Q: What does PET-OMAD-S (machine-learned potential) give for RhPb₂ (I4/mcm, #140) (cell parameters taken from RhSn₂) (remark: without LO-TO splitting)?
A: The top optical phonon is 220 cm⁻¹.

Q: What does PBEsol give for InGa₂Sb₃ (C222₁, #20) (remark: without LO-TO splitting)?
A: The top optical phonon is 213 cm⁻¹.

Q: What does HISS give for TiGeO₄ (I-4m2, #119) ((110) plane strained biaxially by -2.4%) (remark: without LO-TO splitting)?
A: The top optical phonon is 812 cm⁻¹.

Q: What does HSE06 give for Co2ZrGe2 (I4/mmm) (+1.6% biaxial strain in the (110) plane) (remark: without LO-TO splitting)?
A: The top optical phonon is 341 cm⁻¹.

Q: What does PBEsol give for GaBN₂ (P3m1, #156) (remark: without LO-TO splitting)?
A: The top optical phonon is 1050 cm⁻¹.

Task: estimate the LDA result for ordered Hg₀.₅Zn₀.₅SnSb₂ (I-4, #82) (remark: without LO-TO splitting).
Answer: top optical phonon 198 cm⁻¹

Q: What does PBEsol give for CaGaN (P4/nmm, #129) (remark: without LO-TO splitting)?
A: The top optical phonon is 705 cm⁻¹.

Q: What does SevenNet-l3i5 (machine-learned potential) give for CaCuF₆ (R-3, #148) (remark: without LO-TO splitting)?
A: The top optical phonon is 480 cm⁻¹.